DFT results

We ran r²SCAN on CaPd2Sb2 in I4/mmm, #139 and found that its plasma energy is 5.15 eV, its r.m.s. Fermi speed is 8.15 ×10⁵ m/s, its product of electrical resistivity ρ and carrier mean free path λ is 15.4 ×10⁻¹⁶ Ω m², its smallest intraband plasma frequency is 4.59 eV, its Drude plasma energy (maximum over directions) is 6.12 eV and its product of bulk resistivity and mean free path (ρ0λ) along the optimal axis is 11.4 ×10⁻¹⁶ Ω m². We ran r²SCAN on Ni3Pd2Se8 in C2/m, #12 and found that its colour parameter L* is 80, its a* coordinate in CIELAB color space is -2, its colour coordinate b* is 1 and its CIELAB chroma is 2.